DFT results

According to r2SCAN, Au2SnSb (Pmn21) has a volume of the unit cell of 191.0 Å³ and a number of formula units Z of 2.
At the PBEsol level, BaSrZr2O6 (Fm-3m) shows a volume of the unit cell of 575.4 Å³, a number of atoms in the cell of 40 and a volume per atom of 14.38 Å³.